DFT results

- Mg2CoTa2O8 in No. 15: r2SCAN+U formation energy from the elements -2.89 eV/atom
- Ta3GeAs5 in No. 5: PET-OMat-S (machine-learned potential) formation energy from the elements -0.13 eV/atom
- BeGa2Se4 in I-4: r2SCAN+rVV10 formation energy from the elements -0.78 eV/atom
- Co2NiSi3 in No. 12: PET-OMat-S (machine-learned potential) formation energy from the elements -0.40 eV/atom
- In3As2N in No. 119: LDA formation energy from the elements -0.04 eV/atom
- KCu2IBr2 in No. 11: r2SCAN+rVV10 formation energy from the elements -0.83 eV/atom
- TaNb2Co8Al in R3m: LDA (remark: doubtful: it includes the strain energy of another functional's geometry) formation energy from the elements -0.29 eV/atom
- Zr1−xHfx (x = 0.25) in No. 194, random alloy: r2SCAN formation energy from the elements 0.01 eV/atom